RuZr4Sc (space group C2/m) by r²SCAN → unscreened Drude ħω_p 3.04 eV, lowest of the three principal unscreened plasma energies 2.96 eV, energy of the lowest plasmon mode 15.91 eV, absorptance averaged over the solar spectrum in the opaque limit 41 %, visible light transmittance of a 10 nm film 19 %, width of the energy range where the principal components of Re ε differ in sign 0.00 eV